Calculated properties

compound & method & result \\
\hline
Ba₂ZrO₄(001) [I4/mmm] covered by AlInP₂(100) [P-4m2] [zincblende (110)] & r2SCAN+rVV10 with HSE06 band edges & valence band lineup (film measured from the substrate) 1.36 eV; conduction band lineup (film measured from the substrate) -1.06 eV \\
film of RbI(100) [Fm-3m] on SrMoO₄(001) [I4₁/a] & r2SCAN+rVV10 & work of separation per unit area 0.463 J m-2; minimum interfacial distance 2.95 Å; interfacial dipole energy -0.340 eV \\